Calculated properties

trigonal Lu₂CI₂ (P3̄m1); r²SCAN+rVV10; electron DOS mass: 1.70 m0; minimum directional electron effective mass: 0.32 m0; largest principal value of the conduction-band effective mass tensor: 3.26 m0; splitting between the lowest and next conduction bands at the conduction band minimum: 3.44 eV; DOS effective mass md* for holes: 1.26 m0; hole effective mass in the lightest direction: 0.45 m0
Ba2Bi (I4/mmm), (001) surface; r²SCAN+rVV10; surface energy γ: 0.4 J m-2